DFT results

* monoclinic In5P4As (space group Cm): r2SCAN conventional cell volume (20 atoms) 525.5 Å³, volume per atom 26.27 Å³
* orthorhombic Ca6PdSb2Au3 (space group Immm): r2SCAN unit cell volume (24 atoms) 607.2 Å³
* FeSc2RuTe6 (space group P4/mmm): r2SCAN+rVV10 volume of the conventional unit cell 243.5 Å³, number of formula units Z 1
* hexagonal NbWSe4 (space group P-6m2): PBE+D3(BJ) unit cell volume 122.4 Å³, number of formula units Z 1
* tetragonal Li2SrAl2O2N2 (space group P42/m): r2SCAN cell volume (Z = 2) 200.3 Å³, volume per atom 11.13 Å³
* SrPd4Si12 (space group Im-3): r2SCAN cell volume V 591.6 Å³, number of formula units Z 2
* monoclinic Al6PAs2Sb3 (space group Cm): MACE-MPA-0 (machine-learned potential) volume of the unit cell 617.5 Å³, number of atoms in the cell 24
* cubic Cs2NaBiF6 (space group Fm-3m): LDA conventional cell volume 711.2 Å³, number of formula units Z 4
* KScC2O6 (space group R-3): SevenNet-0 (machine-learned potential) volume of the conventional unit cell (hexagonal axes, 30 atoms) 403.2 Å³, volume per atom 13.44 Å³
* hexagonal selenium disulfide (space group P63/mmc): r2SCAN+D3(BJ) unit cell volume 126.1 Å³, number of atoms in the cell 6
* cubic AuHg3 (space group Pm-3n): r2SCAN+SOC conventional cell volume (Z = 2) 172.4 Å³
* rhombohedral Sc3Hf4ZrN8 (space group R-3m): r2SCAN conventional cell volume (hexagonal axes, Z = 3) 554.4 Å³, volume per atom 11.55 Å³